Calculated properties

Q: What does r2SCAN+rVV10 give for GeTeSe (space group Immm)?
A: The vibrational entropy (50 K) is 25.2 J/(mol K), the vibrational entropy (100 K) is 55.5 J/(mol K), the vibrational entropy (200 K) is 98.7 J/(mol K), the vibrational entropy (298 K) is 126.6 J/(mol K), the vibrational entropy (600 K) is 177.6 J/(mol K) and the vibrational entropy (1000 K) is 215.4 J/(mol K).

Task: estimate the DFT (r2SCAN) result for K2LiCoH6 (space group P-3m1).
Answer: vibrational entropy (50 K) 17 J/(mol K), vibrational entropy (100 K) 50 J/(mol K), vibrational entropy (200 K) 105 J/(mol K), vibrational entropy (298 K) 149 J/(mol K), vibrational entropy (600 K) 257 J/(mol K) and vibrational entropy (1000 K) 361 J/(mol K)

Q: What does DFT (r2SCAN) give for Hf7TiO16 (space group P-1)?
A: The vibrational entropy (50 K) is 24 J/(mol K), the vibrational entropy (100 K) is 103 J/(mol K), the vibrational entropy (200 K) is 283 J/(mol K), the vibrational entropy (298 K) is 442 J/(mol K), the vibrational entropy (600 K) is 797 J/(mol K) and the vibrational entropy (1000 K) is 1090 J/(mol K).

Q: What does r2SCAN+rVV10 give for CaBi2F12 (space group P-1)?
A: The vibrational entropy (50 K) is 66 J/(mol K), the vibrational entropy (100 K) is 159 J/(mol K), the vibrational entropy (200 K) is 315 J/(mol K), the vibrational entropy (298 K) is 434 J/(mol K), the vibrational entropy (600 K) is 670 J/(mol K) and the vibrational entropy (1000 K) is 856 J/(mol K).